Calculated properties

r2SCAN+rVV10 run on monoclinic cesium dysprosium beryllium selenide (CsDyBeSe₃) (P2₁/m) finished: electron occupation of the 5p subshell per cesium atom = 6.0, normalized first moment of the occupied Cs 5p projected density of states about the VBM = -8.07 eV, electron occupation of the 5d subshell per dysprosium atom = 1.8, electron occupation of the 4p subshell per selenium atom = 4.7, normalized first moment of the occupied Se 4p projected density of states about the VBM = -1.83 eV
r2SCAN + spin-orbit coupling run on SrFeRuGe2 (I-4m2) finished: Fe orbital moment for magnetization along the a axis = 0.067 Bohr magnetons, Ru orbital moment for magnetization along the a axis = 0.009 Bohr magnetons
r2SCAN+U+rVV10 run on trigonal nickel tin bromide (NiSnBr₆) (P3̄1c) finished: abs(m_spin) on Ni (SOC) = 1.63 Bohr magnetons
r2SCAN with HSE06 band edges run on Hf3Al on amorphous HfO2 (remark: a learned potential made the glass; doubtful) finished: Schottky barrier height for holes = 4.343 eV
r2SCAN+rVV10 run on a-B₀.₆₁C₀.₂₁N₀.₁₈ (density 2.033 g/cm³) (remark: a learned potential made the glass; this method failed its lab check; its conductivities tend to be low) finished: harmonic (Allen-Feldman) thermal conductivity at 100 K = 0.408 W/(m·K), harmonic (Allen-Feldman) thermal conductivity at 150 K = 0.709 W/(m·K), harmonic (Allen-Feldman) thermal conductivity at 200 K = 0.993 W/(m·K), harmonic (Allen-Feldman) thermal conductivity at 250 K = 1.24 W/(m·K), harmonic (Allen-Feldman) thermal conductivity at 400 K = 1.73 W/(m·K), harmonic (Allen-Feldman) thermal conductivity at 500 K = 1.91 W/(m·K)
r2SCAN + spin-orbit coupling run on monoclinic potassium iron sulfide (KFeS₂) (C2/c) finished: magnetocrystalline anisotropy energy = 0.028 meV per magnetic atom
r2SCAN+rVV10 run on monoclinic C₁₅H₁₁AsOS₂ (Cc) finished: formation energy relative to the convex hull = 260 meV/atom, cohesive energy per atom = 5.07 eV atom⁻¹, mass density = 1.67 g/cc
r²SCAN run on Ni2Pt3Cu3 (Immm) finished: calculated E_g = 0.00 eV